HSE06 + SOC gives holes in rhombohedral Ba₄HfO₆ (space group R3̄c, No. 167) a thermoelectric power (TEP) at 900 K with doping of 1e+18 per cubic centimetre of 756 uV/K, a thermoelectric power (TEP) at 900 K with doping of 1e+19 per cubic centimetre of 557 uV/K, a thermoelectric power (TEP) at 900 K with doping of 1e+20 per cubic centimetre of 361 uV/K and a thermoelectric power (TEP) at 900 K with doping of 1e+21 per cubic centimetre of 180 uV/K.
HSE06 hybrid DFT predicts that cinnabar HgTe (-1% biaxial strain in the (11-20) plane) has a lowest zone-center optical phonon frequency (negative if imaginary) of 17.30 cm⁻¹.
r2SCAN+rVV10 predicts that the P4/nmm BiOCl(001)/I4₁/a SrWO₄(001) interface has a separation work of 0.531 J/m2, a closest atomic contact across the interface of 2.98 angstrom and an interface dipole of 0.101 eV.
r2SCAN+rVV10 predicts that Fm-3m Ir(110) on P-43m Cu3VSe4(100), fit 3 (remark: this method failed a lab check: work of separation) has a separation work of 1.95 J/m2.
r2SCAN+rVV10 predicts that the P4̄2₁m BaS₃(100)/P6₃mc CdS(101̄0) interface has a separation work of 0.94 J/m2, a closest atomic contact across the interface of 2.56 angstrom and an interface dipole of -0.35 eV.
r2SCAN meta-GGA gives Sr2Pt3AuIn4 (space group P-4m2) a mean net atomic charge of Sr from Bader analysis of 1.47 e, a mean net atomic charge of Pt from Bader analysis of -1.34 e, a mean net atomic charge of Au from Bader analysis of -0.91 e and a mean net atomic charge of In from Bader analysis of 0.50 e.
r2SCAN meta-GGA gives tetragonal BaSrCo₄P₈ (space group P4/mmm, No. 123) (at 3 GPa) a V/N of 16.4 Å3/atom.
r2SCAN+rVV10 predicts that the P3̄m1 SiTe₂(011̄1)/Fm3̄m GeTe(100) interface (remark: this method failed a lab check: work of separation) has a separation work of 0.30 J/m2.
r2SCAN meta-GGA gives Zr2Ni2Zn3 (space group C2/m) a Vzz at the Zr nucleus of -1.84 ×10²¹ V/m², a Zr quadrupolar asymmetry parameter ηQ of 0.55, an absolute value of eQV_zz/h at the zirconium nucleus of 7.82 MHz, a highest-frequency Zr NQR line of 2.23 MHz, a Vzz at the Ni nucleus of 3.66 ×10²¹ V/m² and a Ni quadrupolar asymmetry parameter ηQ of 0.13.
r2SCAN meta-GGA predicts that tetragonal Sc₂Pd₉Sn (space group P4/mmm, No. 123) has an optical dielectric constant (real part, 633 nm) of 9.2 and an Im(ε) at 633 nm of 26.
r2SCAN meta-GGA predicts that the (111) surface of Heusler Rh2MnGe (space group Fm-3m) (ending in Rh over Ge and, on the other side, ending in Mn over Rh) has an average surface formation energy of 1.86 J/m2 and a half the trace of the mean surface stress tensor (tensile positive) of 3.2 N/m.
r2SCAN+rVV10 with HSE06 band edges predicts that Pm-3n V3Sn(110) on P-3m1 Ba3MgNb2O9(11-20) (remark: this method failed a lab check: a barrier's change between two metals on one substrate) has an electron injection barrier of 0.21 eV and a hole injection barrier of 4.04 eV.
r2SCAN+U predicts that rhombohedral RbCeIn₂I₆ (space group R3, No. 146) has a computed minimum direct energy gap of 1.59 eV and a computed energy gap including spin-orbit interaction of 1.51 eV.
r2SCAN meta-GGA predicts that Er3FeGe3 (space group Cmcm) has an incompressibility of 91 GPa.
r2SCAN and r2SCAN+rVV10 gives monoclinic C₆H₆CaCl₂N₂O (space group Pc, No. 7) (remark: signs depend on the cell's orientation) a r33^ion of -0.68 pm/V, a r62^ion of -0.40 pm/V, a r31^ion of 0.08 pm/V, a r53^ion of 0.12 pm/V, a r42^ion of 0.00 pm/V and a r51^ion of -0.18 pm/V.
DFT (PBEsol) gives monoclinic ordered In₀.₆₂₅Al₀.₃₇₅N (space group Cm, No. 8) a V/N of 13.4 Å3/atom.
r2SCAN+rVV10 predicts that CdSnSb2 (space group I-42d) (at 600 K) has a frequency at 50% cumulative lattice thermal conductivity of 23 cm⁻¹ and a frequency at 90% cumulative lattice thermal conductivity of 71 cm⁻¹.
r2SCAN+U+rVV10 gives monoclinic C₄H₈MnN₂O₆ (space group C2/c, No. 15) a number of electrons in occupied 2p states per N atom of 3.7, a centroid of the occupied N 2p PDOS (E_VBM = 0) of -6.13 eV, a number of electrons in occupied 1s states per H atom of 0.6, a centroid of the occupied H 1s PDOS (E_VBM = 0) of -7.33 eV, a number of electrons in occupied 3d states per Mn atom of 5.2 and a centroid of the occupied Mn 3d PDOS (E_VBM = 0) of -2.06 eV.
r2SCAN meta-GGA gives trigonal LaMgPd₂P₂ (space group P3̄m1, No. 164) an unscreened plasma frequency of 3.8 eV, an RMS Fermi speed of 0.52 ×10⁶ m/s, a D(EF) including both spins of 0.39 per eV per atom, an electron–phonon mass-enhancement parameter λ of 0.69, an electron–phonon transport coupling constant λtr of 0.67 and a phonon energy at 50% of the integrated transport EPC strength λtr of 7.8 meV.
r2SCAN+rVV10 gives monoclinic CsCdZnCl₅ (space group C2/c, No. 15) a Bader volume averaged over Cs sites of 36.9 Å³, a Bader volume averaged over Cd sites of 16.4 Å³, a Bader volume averaged over Zn sites of 12.6 Å³ and a Bader volume averaged over Cl sites of 32.4 Å³.
r2SCAN meta-GGA gives Ag7Zn2Al2 (space group Imm2) a N(EF) of 0.25 per eV per atom.
r2SCAN meta-GGA predicts that rhombohedral AgHf₂(PO₄)₃ (space group R3̄c, No. 167) has an average vibrational frequency of the silver atoms of 51 cm⁻¹, an average vibrational frequency of the hafnium atoms of 163 cm⁻¹, an average vibrational frequency of the phosphorus atoms of 660 cm⁻¹ and an average vibrational frequency of the oxygen atoms of 504 cm⁻¹.
DFT (PBEsol) gives tetragonal ZnGa₂SiAs₄ (space group I4̄2m, No. 121) a mh* (harmonic average over directions) of 0.129 m_0, a shear modulus (VRH average) of 43.61 GPa, an E_VRH of 108.9 GPa, an elastic stiffness coefficient c11 of 112.8 GPa, an elastic stiffness coefficient c12 of 51.05 GPa and an elastic stiffness coefficient c13 of 52.60 GPa.
r2SCAN + SOC gives electrons in farringtonite Mg3(PO4)2 (space group P21/c) a thermoelectric power (TEP) at 900 K with doping of 1e+18 per cubic centimetre of -550 uV/K, a thermoelectric power (TEP) at 900 K with doping of 1e+19 per cubic centimetre of -353 uV/K and a thermoelectric power (TEP) at 900 K with doping of 1e+20 per cubic centimetre of -168 uV/K.